{"formula": "Cs6CdCl8", "sg": "Fm-3m", "xc": "r²SCAN+rVV10", "average QTAIM atomic volume of Cs [Å³]": 38.8, "average QTAIM atomic volume of Cd [Å³]": 16.5, "average QTAIM atomic volume of Cl [Å³]": 36.2}
{"formula": "LuRh3B", "sg": "Pm-3m", "xc": "r²SCAN", "average QTAIM atomic volume of Lu [Å³]": 13.1, "average QTAIM atomic volume of Rh [Å³]": 17.2, "average QTAIM atomic volume of B [Å³]": 6.3}
{"formula": "Bi₂OSe₂", "sg": "Cmc2₁", "xc": "r²SCAN+rVV10", "average QTAIM atomic volume of Bi [Å³]": 22.2, "average QTAIM atomic volume of O [Å³]": 13.9, "average QTAIM atomic volume of Se [Å³]": 32.1}
{"formula": "Ba4AgAu3", "sg": "Pm", "xc": "r²SCAN", "average QTAIM atomic volume of Ba [Å³]": 31.0, "average QTAIM atomic volume of Ag [Å³]": 35.3, "average QTAIM atomic volume of Au [Å³]": 37.8}
{"formula": "Eu₂GaO₃F", "sg": "P4/nmm", "xc": "r²SCAN", "average QTAIM atomic volume of Eu [Å³]": 17.8, "average QTAIM atomic volume of Ga [Å³]": 7.2, "average QTAIM atomic volume of O [Å³]": 12.6, "average QTAIM atomic volume of F [Å³]": 14.8}
{"formula": "La₂Mn₂Cu₁₅ intermetallic", "sg": "R3̄m", "xc": "r²SCAN", "average QTAIM atomic volume of La [Å³]": 20.6, "average QTAIM atomic volume of Mn [Å³]": 12.5, "average QTAIM atomic volume of Cu [Å³]": 13.7}
{"formula": "ScZrFe₄ intermetallic", "sg": "F4̄3m", "xc": "r²SCAN", "average QTAIM atomic volume of Sc [Å³]": 10.9, "average QTAIM atomic volume of Zr [Å³]": 15.1, "average QTAIM atomic volume of Fe [Å³]": 15.6}
{"formula": "PbPd₂Pa₂S₆ (lead palladium protactinium sulfide)", "sg": "P1̄", "xc": "r²SCAN", "average QTAIM atomic volume of Pb [Å³]": 24.1, "average QTAIM atomic volume of Pd [Å³]": 20.2, "average QTAIM atomic volume of Pa [Å³]": 18.9, "average QTAIM atomic volume of S [Å³]": 27.2}
{"formula": "CrPd₄Cu intermetallic", "sg": "P4/mmm", "xc": "r²SCAN", "average QTAIM atomic volume of Cr [Å³]": 10.7, "average QTAIM atomic volume of Pd [Å³]": 15.8, "average QTAIM atomic volume of Cu [Å³]": 10.9}
{"formula": "Zr₆CoNi intermetallic", "sg": "Amm2", "xc": "r²SCAN", "average QTAIM atomic volume of Zr [Å³]": 19.5, "average QTAIM atomic volume of Co [Å³]": 20.6, "average QTAIM atomic volume of Ni [Å³]": 20.6}
{"formula": "Ag5MnCl12", "sg": "C2/m", "xc": "r²SCAN+rVV10", "average QTAIM atomic volume of Ag [Å³]": 17.6, "average QTAIM atomic volume of Mn [Å³]": 8.4, "average QTAIM atomic volume of Cl [Å³]": 26.6}
{"formula": "Zn₃Al₂ intermetallic", "sg": "R3̄m", "xc": "r²SCAN", "average QTAIM atomic volume of Zn [Å³]": 16.3, "average QTAIM atomic volume of Al [Å³]": 13.2}
{"formula": "Ca₈As₅Se", "sg": "I4̄", "xc": "r²SCAN+rVV10", "average QTAIM atomic volume of Ca [Å³]": 14.4, "average QTAIM atomic volume of As [Å³]": 39.5, "average QTAIM atomic volume of Se [Å³]": 37.1}
{"formula": "SrCu3Zn", "sg": "Imma", "xc": "r²SCAN", "average QTAIM atomic volume of Sr [Å³]": 20.2, "average QTAIM atomic volume of Cu [Å³]": 18.1, "average QTAIM atomic volume of Zn [Å³]": 19.8}
{"formula": "Pb₂Sb₂S₅", "sg": "Pnma", "xc": "r²SCAN+rVV10", "average QTAIM atomic volume of Pb [Å³]": 24.2, "average QTAIM atomic volume of Sb [Å³]": 21.9, "average QTAIM atomic volume of S [Å³]": 26.8}
{"formula": "CoNi₅Al₆ intermetallic", "sg": "Cmmm", "xc": "r²SCAN", "average QTAIM atomic volume of Co [Å³]": 18.1, "average QTAIM atomic volume of Ni [Å³]": 17.7, "average QTAIM atomic volume of Al [Å³]": 5.7}
{"formula": "CaCo₆Ga₆ intermetallic", "sg": "Immm", "xc": "r²SCAN", "average QTAIM atomic volume of Ca [Å³]": 12.1, "average QTAIM atomic volume of Co [Å³]": 13.0, "average QTAIM atomic volume of Ga [Å³]": 15.0}
{"formula": "NiIrGe₂ (nickel iridium germanide)", "sg": "P2₁/m", "xc": "r²SCAN", "average QTAIM atomic volume of Ni [Å³]": 12.1, "average QTAIM atomic volume of Ir [Å³]": 18.5, "average QTAIM atomic volume of Ge [Å³]": 14.0}
{"formula": "Ce₂Mn₂C₃ (cerium manganese carbide)", "sg": "C2/m", "xc": "r²SCAN", "average QTAIM atomic volume of Ce [Å³]": 19.0, "average QTAIM atomic volume of Mn [Å³]": 10.6, "average QTAIM atomic volume of C [Å³]": 12.5}
{"formula": "Ca₆PoSe₅", "sg": "C2/m", "xc": "r²SCAN+rVV10", "average QTAIM atomic volume of Ca [Å³]": 14.1, "average QTAIM atomic volume of Po [Å³]": 47.2, "average QTAIM atomic volume of Se [Å³]": 38.9}
{"formula": "Ac4IrBr5", "sg": "Immm", "xc": "r²SCAN+rVV10", "average QTAIM atomic volume of Ac [Å³]": 28.8, "average QTAIM atomic volume of Ir [Å³]": 38.5, "average QTAIM atomic volume of Br [Å³]": 38.3}
{"formula": "Sr2CoMoO6", "sg": "P-1", "xc": "r²SCAN+U", "average QTAIM atomic volume of Sr [Å³]": 15.8, "average QTAIM atomic volume of Co [Å³]": 8.6, "average QTAIM atomic volume of Mo [Å³]": 8.2, "average QTAIM atomic volume of O [Å³]": 12.6}
{"formula": "Na3In3GeO8", "sg": "R-3m", "xc": "r²SCAN", "average QTAIM atomic volume of Na [Å³]": 8.1, "average QTAIM atomic volume of In [Å³]": 12.1, "average QTAIM atomic volume of Ge [Å³]": 6.5, "average QTAIM atomic volume of O [Å³]": 15.1}
{"formula": "Ba2B2O5", "sg": "P-1", "xc": "r²SCAN", "average QTAIM atomic volume of Ba [Å³]": 25.5, "average QTAIM atomic volume of B [Å³]": 1.8, "average QTAIM atomic volume of O [Å³]": 17.4}